Calculated properties

Boltzmann equation in r²SCAN+U run on perovskite Mn2CrSbO6 (remark: without scattering by spins) finished: lattice thermal conductivity anisotropy κ_max/κ_min at 300 K (r2SCAN+U, BTE) = 1.21, smallest principal value of the lattice thermal conductivity tensor at 300 K from the Boltzmann transport equation with r²SCAN+U = 4.12 W m-1 K-1, r2SCAN+U direction-averaged lattice thermal conductivity κL at 300 K = 4.50 W m-1 K-1
HSE run on Al2TiI4Br4 (space group C2/m, no. 12) finished: largest sphere-integrated Ti moment magnitude = 1.62 Bohr magnetons
EAM (force field) run on FeNi5Al2 (space group I4/mmm) finished: bulk elastic modulus = 95 GPa
r²SCAN+U run on CuMgMn3O8 (space group C2/m) finished: saturation magnetic polarisation Js = 0.66 T
r²SCAN run on WO3 (space group P2_1/c, no. 14) finished: electron effective mass m* = 0.76 m₀
r²SCAN+U run on Bi2AlCrO6 (space group R3, no. 146), 600 K finished: median mean free path Λ of thermal energy carriers = 25 nm, median group velocity of heat-carrying phonons = 2.7 km/s, thermal-conductivity-weighted median phonon lifetime = 8.0 ps
HSE06 (on a learned potential's structures, which DFT didn't relax again where its forces were small, with any size correction from that potential's own relaxations, and in HSE06's lattice) run on calcium-ferrite-type CaGa2O4 (space group Pnma), ion: Cu, by: interstitial, directions: 1 finished: HSE06 migration barrier of interstitial Cu along the lowest-energy path = 0.42 eV
GGA-PBEsol run on Lu4ScTl5 (space group P4/mmm, no. 123) finished: enthalpy of formation = -0.32 eV per atom
r²SCAN+rVV10 run on C32H32N6O2 (space group P-1, no. 2) finished: computed band-gap energy = 2.68 eV
r²SCAN run on K3Ag2AuAs2 (space group C2/m) finished: atomic volume = 27.5 Å^3/atom
r²SCAN run on SrMgCo2Ge2 (space group P-3m1, no. 164) finished: main component Vzz of the EFG tensor at Ge = 1.27 ×10²¹ V/m², germanium electric field gradient (EFG) asymmetry parameter = 0.67, Ge quadrupolar coupling magnitude = 6.02 MHz, frequency of the uppermost Ge NQR line = 0.966 MHz
r²SCAN+D4 run on Li14Pt5B10C10 (space group R-3m, no. 166) finished: atomic volume = 9.1 Å^3/atom
r²SCAN run on Y2Rh2Sb (space group Immm) finished: total DOS at the Fermi energy calculated with SOC = 0.39 per eV per atom
r²SCAN+rVV10 with HSE06 band edges run on cubic CsK2Sb, Sr on the K site (Sr(K)), optimal growth conditions for forming the defect (remark: further charges may be stable) finished: formation energy (charge +1, Fermi level at VBM) = -0.76 eV, formation energy (charge 0, Fermi level at VBM) = 1.00 eV
r²SCAN+rVV10 run on Na5TaS4Br2 (space group Amm2, no. 38) finished: number of electrons in occupied 5d states per Ta atom = 3.6, number of electrons in occupied 3p states per S atom = 4.9, occupied S 3p band center relative to the valence band maximum = -1.52 eV, number of electrons in occupied 4p states per Br atom = 5.7, occupied Br 4p band center relative to the valence band maximum = -1.64 eV
r²SCAN run on Mg2InNpO6 (space group R3, no. 146) finished: electron effective mass m* = 43.00 m₀
r²SCAN run on Mg4NiPt5 (space group P4/mmm, no. 123) finished: local magnetic moment on Ni = 1.04 Bohr magnetons
r²SCAN run on CuHgZnGaSeS3 (space group P1) finished: computed minimum direct energy gap = 0.67 eV
r²SCAN run on BaInTaO5 (space group C2/c, no. 15) (remark: elastically unstable) finished: elastic constant C46 = 28.4 GPa
HSE run on AgPtAuF6 (space group P-31c, no. 163) finished: high-frequency relative permittivity = 3.42, index of refraction (n) = 1.85, optical anisotropy Δn = 0.123, below-gap reflectance = 0.089, optical polarizability = 14.1 Å³ per formula unit
r²SCAN run on Sn2Ge4Si3C3 (space group P1, no. 1) finished: enthalpy of formation = 0.59 eV per atom
r²SCAN+rVV10 run on C20H12FeN8Pd(-111) slab (space group P-1, no. 2), top layer H, then H (out of CH), a half layer of N, a half layer of C, C, a half layer of N, C (out of CH), CH2 and C finished: unoccupied surface-state position below the conduction band edge = 0.17 eV, isotropic part of the surface stress tensor (positive for tension) = 0.1 N/m
r²SCAN+rVV10 run on RuNF2 (space group P2_1/c, no. 14) finished: D_calc = 5.45 g/cm3, energy relative to competing phases = -63 meV per atom, E_coh per atom = 4.64 eV per atom
RPBE run on PbCl2-type ThS2 (space group Pnma, no. 62) finished: enthalpy of formation = -1.90 eV per atom [experiment: formation enthalpy = -627 kJ/mol (orthorhombic)]